DFT results

[PBEsol] NaTiS2, (11-20) film, roughly 10 Å in thickness, outermost Na sites occupied by Li: mean nearest-neighbor separation = 2.446 angstrom, separation of the outermost nuclei along the surface normal = 8.945 angstrom, dNN between a substituted site and the rest of the film = 2.484 angstrom
[PBEsol] Y3Zr2N4 in P-3m1: total magnetic moment per atom = 0.0 Bohr magnetons per atom
[B3LYP] ScYO3 in P21/m: theoretical lowest direct band-gap energy E_dir = 5.287 eV
[r2SCAN] Cu2Au4Al in I4/mmm: second-order elastic constant C11 = 171 GPa, second-order elastic constant C12 = 123 GPa, second-order elastic constant C13 = 128 GPa, second-order elastic constant C33 = 144 GPa, second-order elastic constant C44 = 62.6 GPa, second-order elastic constant C66 = 46.6 GPa